DFT results

| Compound | Space group | Case | Theory | Remark | Result |
|---|---|---|---|---|---|
| MgO$_2$Zn | R-3m | at 300 K | r²SCAN | - | lattice thermal conductivity within one 100 nm grain (a) 9.3 W/(m K); lattice thermal conductivity within one 100 nm grain (b) 9.3 W/(m K); lattice thermal conductivity within one 100 nm grain (c) 5.7 W/(m K) |
| K$_5$PS | P4/mmm | - | PBEsol | - | lowest optical phonon at the zone centre (negative if imaginary) 47.95 cm⁻¹ |
| skippenite (Bi$_2$Se$_2$Te) | R-3m | Se on the Bi site, in the growth that favours it most | r2SCAN+rVV10 with HSE06 band edges | - | formation energy with Fermi level at valence band top (charge +1) 0.96 eV; formation energy with Fermi level at valence band top (charge 0) 1.59 eV; formation energy with Fermi level at valence band top (charge -1) 1.91 eV |
| Cd$_2$Mg$_2$Se$_5$Zn | I-4m2 | - | PBEsol | doubtful | mean electronic relative permittivity 6.311; mean lattice thermal conductivity at 300 K 4.812 W/(m K); lattice thermal conductivity across the c axis at 300 K 5.527 W/(m K); mean lattice thermal conductivity at 300 K with a single isotope of each element 4.940 W/(m K); long-wavelength refractive index (mean over directions) 2.512 |
| Cr$_2$LiO$_8$Sc | I-4m2 | - | r²SCAN | - | field gradient Vzz (Li) 0.121 ×10²¹ V/m²; field gradient's asymmetry (Li) 0.00; quadrupole coupling size (Li) 0.117 MHz; highest NQR line (Li) 0.059 MHz; field gradient Vzz (Sc) 2.68 ×10²¹ V/m²; field gradient's asymmetry (Sc) 0.00 |
| Ag$_2$HgSSnTe$_3$ | Cm | vacancy on the Sn sublattice, in the growth that favours it most | r2SCAN+rVV10 with HSE06 band edges | - | formation energy with Fermi level at valence band top (charge -4) 4.84 eV |
| 48.1Nb$_2$O$_5$–51.9TiO$_2$ glass (mol%) | - | - | r²SCAN | a learned potential made the glass | static dielectric constant 26.594 |
| In$_3$PSb$_2$ | P3m1 | - | HISS+SOC | doubtful: so small a gap may close between the k-points | computed band gap 0.04 eV |